[r²SCANh] Cs2LuGaO4 in P1: magnetic moment = 0.00 μB per formula unit
[DFT-PBEsol] Ni5Pd in P-3m1 (remark: another spin order may be lower): net moment = 3.48 μB/formula unit
[r²SCAN+rVV10] KMgHF2 in Pmma: net magnetic moment = 0.00 μB per formula unit
[r²SCAN+rVV10] CdAl2S4 in P-3m1: total magnetization per formula unit = 0.00 μB
[DFT-PBE] Y5Ru4C8I2 in C2/m: total magnetic moment per formula unit = 0.00 μB
[DFT (r2SCAN)] CoRhAu in P4/nmm (remark: another spin order may be lower): total magnetic moment per formula unit = 3.04 μB
[r²SCAN+rVV10] CsW2ReTe3 in P21/m: magnetic moment = 0.00 μB per formula unit
[EV93] Nb3Co3Pt2 in Pmm2 (remark: another spin order may be lower): magnetic moment = 3.54 μB/formula unit
[DFT (r2SCAN)] MgAs2O5 in P21/c: total spin moment = 0.00 μB per formula unit
[r²SCAN+rVV10] BeB2O4 in Ibam: total spin moment per formula unit = 0.00 μB
[DFT (r2SCAN)] YAg6F12 in R-3: net magnetic moment = 3.00 μB per formula unit
[DFT-PBEsol] CrSn in P212121: total spin moment = 0.00 μB/formula unit
[DFT (r2SCAN)] Ni9Pt in P4/m: magnetic moment = 7.16 μB per formula unit
[r²SCAN+D4] C5H5NCl2 in Cm: magnetic moment = 0.00 μB/formula unit
[r²SCAN+rVV10] BaLa3S4 in P63/mmc: magnetic moment per formula unit = 0.00 μB
[r²SCAN+U] Ti5W7O20(PO4)8 in P-1 (remark: the magnetic order is undecided): magnetic moment = 2.00 μB per formula unit
[hybrid DFT (HSE06)] Sr3CdTa8O24 in P2: magnetic moment = 0.00 μB per formula unit
[r²SCAN+U+rVV10] MnGeTeO6 in Pna21: total spin moment = 0.00 μB/formula unit
[r²SCAN+rVV10] BeBr2 in Ibam: net magnetic moment = 0.00 μB/formula unit
[DFT (r2SCAN)] Hf3FeSi3 in C2/m: net magnetic moment = 0.00 μB/formula unit
[DFT (r2SCAN)] Ga4Bi3Sb in I-42m: magnetic moment = 0.00 μB/formula unit
[optB86b-vdW] Bi2Sn2PoTe4 in P-3m1: net magnetic moment = 0.00 μB per formula unit
[r²SCAN+U] CuNi2AsO6 in R3: total spin moment = 0.00 μB/formula unit
[DFT (r2SCAN)] Y2Ni3In5 in Cmc21: magnetic moment per formula unit = 0.00 μB
[hybrid DFT (HSE06)] MnVB6 in Cm (remark: another spin order may be lower): net magnetic moment = 1.69 μB per formula unit
[DFT (LDA)] MnPTe3 in C2: magnetic moment per formula unit = 0.04 μB
[DFT (r2SCAN)] Na3AlCr2S6 in C2/m: net magnetic moment = 6.0 μB per formula unit
[DFT-PBEsol] Fe5Co2MnNi2 in P4/mmm (remark: another spin order may be lower): magnetic moment = 18.85 μB per formula unit
[DFT (r2SCAN)] CrGeSTe in R-3m (remark: doubtful: it relaxed to a cell whose proportions differ from the given one's by over 8%; another spin order may be lower): total magnetic moment per formula unit = 4.0 μB
[DFT (r2SCAN)] Nb2CS2 in R-3m: total magnetization per formula unit = 0.00 μB
[DFT (r2SCAN)] Ga2O3 (gallium oxide) in P61: net magnetic moment = 0.00 μB per formula unit
[r²SCAN+D4] NH4HPBr3 in P-1: net magnetic moment = 0.00 μB per formula unit